Simulation summary

| Crystal | Symmetry | Method | Re(ε) at 633 nm | ε2 at 633 nm |
|---|---|---|---|---|
| Au5Zn2Al2 | C2/m | DFT-r2SCAN | -16 | 19 |
| Zn5CuRh4 | P4/mmm | DFT-r2SCAN | -3.4 | 17 |
| Fe2NiPt3 | P4/mmm | DFT-r2SCAN | -4.5 | 29 |
| Al4AuPtCa2 | Amm2 | DFT-r2SCAN | 0.45 | 14 |
| CuPd2Y2 | C2/m | DFT-r2SCAN | -2.5 | 14 |
| InZn2PdSr | Imm2 | DFT-r2SCAN | -18 | 12 |
| Pt2NiBa6 | C2/m | r2SCAN+rVV10 | -1.3 | 8.3 |
| Ni5LaSi3 | Cmcm | DFT-r2SCAN | -2.2 | 18 |
| La2Ni7 | P63/mmc | DFT-r2SCAN | -2.8 | 27 |
| Au4Ba3 | Cmcm | DFT-r2SCAN | -4.2 | 14 |
| Rb | I41/amd | DFT-r2SCAN | -2.4 | 0.42 |
| AlPd12Sb3 | P4/mmm | DFT-r2SCAN | -3.8 | 34 |
| AgRhCa4 | P4/mmm | DFT-r2SCAN | -11 | 12 |
| Pd2CuO4 | Fd-3m | r2SCAN+U | 4.8 | 23 |
| SnCdGeAsP | P1 | DFT-r2SCAN | 19 | 15 |
| In2Pd4LaSr | P-6m2 | DFT-r2SCAN | -3.2 | 9.1 |
| Sn2MgY2 | P4/mbm | DFT-r2SCAN | 5.4 | 23 |
| SrPdAgSb2 | P4/nmm | DFT-r2SCAN | -1.5 | 5.4 |
| Nb2P3O12 | C2/c | DFT-r2SCAN | 3.0 | 0.00 |
| Rh2VNb | P4/mmm | DFT-r2SCAN | 4.1 | 33 |
| Pt9Sn2Ge | P4/mmm | DFT-r2SCAN | 25 | 38 |
| Ni7Al | Fm-3m | DFT-r2SCAN | -10 | 17 |
| PuNi3-type Ni3Y | - | DFT-r2SCAN | -6.4 | 23 |
| InRhPr | P-62m | DFT-r2SCAN | 3.0 | 17 |
| SrSn | Pnma | DFT-r2SCAN | 17 | 20 |
| IrMoNbTi | F-43m | DFT-r2SCAN | 2.2 | 59 |
| Ag6Pt | R-3m | DFT-r2SCAN | -12 | 9.0 |
| Al12Pt7Sc2 | P-6 | DFT-r2SCAN | -6.3 | 17 |
| Bi4Pd15Zr | P4/mmm | DFT-r2SCAN | -3.6 | 34 |
| V4Ti2Si3C3 | C2/c | DFT-r2SCAN | 5.3 | 17 |
| Mg2AuIn2 | I4/mmm | DFT-r2SCAN | -35 | 13 |
| Ag4OF2 | I4/mmm | DFT-r2SCAN | 7.0 | 1.9 |